* In4GaAl3As8 (space group I-4m2): PBEsol ΔHf -0.29 eV atom⁻¹
* Pd6Pt2Au3 (space group P-1): r2SCAN ΔHf -0.03 eV atom⁻¹
* NaH3Se2O6 (space group P21/c, #14): r²SCAN+rVV10 ΔHf -1.11 eV atom⁻¹ [experiment: formation enthalpy -1316.6 kJ/mol (single crystal, 298.15 K, solution/reaction calorimetry)]
* Y2Pd3CuSi4 (space group P-4m2, #115): r2SCAN ΔHf -0.83 eV atom⁻¹
* NaTaN2 (space group R-3m, #166): r2SCAN ΔHf -1.12 eV atom⁻¹
* HfTa2Se4 (space group C2/m): RPA@r²SCAN (remark: doubtful: it includes the strain energy of another functional's geometry) ΔHf -1.00 eV atom⁻¹
* TmCoO3 (space group Pnma): r²SCAN+U ΔHf -2.67 eV atom⁻¹
* YNiP (space group P63/mmc, #194): LDA ΔHf -1.35 eV atom⁻¹
* C2H12Br4HgN6 (space group C2/c, #15): r²SCAN+rVV10 ΔHf -0.44 eV atom⁻¹
* Ag2GaAlS4 (space group I-4, #82): TPSS (remark: doubtful: it includes the strain energy of another functional's geometry) ΔHf -0.61 eV atom⁻¹
* In3Al2P3Sb2 (space group Cm, #8): PBEsol+D3(BJ) (remark: doubtful: it includes the strain energy of another functional's geometry) ΔHf -0.13 eV atom⁻¹
* PdIr3Ge2 (space group P-6m2): r2SCAN ΔHf -0.03 eV atom⁻¹
* Mg2CdZnO4 (space group R3m, #160): r²SCAN+D3(BJ) (remark: doubtful: it includes the strain energy of another functional's geometry) ΔHf -2.19 eV atom⁻¹
* LaCuO2 (space group P63/mmc, #194): r2SCAN ΔHf -2.50 eV atom⁻¹
* Co2NiPdSi4 (space group P1, #1), superlattice with a 1 + 1 repeat: LDA (remark: doubtful: it includes the strain energy of another functional's geometry) ΔHf -0.56 eV atom⁻¹
* Mg14CoAlO16 (space group Pmmm, #47): r²SCAN+U ΔHf -2.91 eV atom⁻¹